Computed values

formula, space group, experiment, functional, result
Cu2Ga4Te7, C2, "Cu2Ga4Te7 (sphalerite, F-43m): optical gap = 1.04 eV (300 K, absorption), density = 5.93 g/cm³ (X-ray)", HSE06 hybrid DFT, calculated direct gap E_g^dir 1.41 eV; ρ 5.67 g/cm³; formation energy ΔE_cp relative to the most competing phases -2 meV/atom
K3Fe2Se4, Pnma, -, HSE06 hybrid DFT, calculated direct gap E_g^dir 2.46 eV
MoSi2, P6222, -, HSE06 hybrid DFT, calculated direct gap E_g^dir 0.53 eV
MgTe2O5, Pbcn, -, HSE06 hybrid DFT, calculated direct gap E_g^dir 3.37 eV
BaSrHfSnO6, F-43m, -, HSE06 hybrid DFT, calculated direct gap E_g^dir 5.87 eV; calculated band gap with SOC 5.86 eV; ρ 7.36 g/cm³; formation energy ΔE_cp relative to the most competing phases 19 meV/atom
NH4PbCl3, R3, -, HSE06 hybrid DFT, calculated direct gap E_g^dir 3.75 eV; calculated band gap with SOC 2.44 eV; calculated spin-orbit-corrected direct band-gap energy 2.60 eV
NaFe(AsO4)F, C2/c, -, HSE06 hybrid DFT, calculated direct gap E_g^dir 3.84 eV
Al9CrO12(BO3)2, P1, -, HSE06 hybrid DFT, calculated direct gap E_g^dir 5.60 eV
Ba2InNbO6, P4/mmm, -, r2SCAN meta-GGA, calculated direct gap E_g^dir 1.81 eV
Na5PuO4, C2/m, -, HSE06 hybrid DFT, calculated direct gap E_g^dir 0.69 eV
Sr2Mg2P3, C2/m, -, HSE06 hybrid DFT, calculated direct gap E_g^dir 1.21 eV
K2CdBr2F2, I4/mmm, -, HSE06 hybrid DFT, calculated direct gap E_g^dir 4.75 eV; calculated band gap with SOC 4.53 eV; calculated spin-orbit-corrected direct band-gap energy 4.58 eV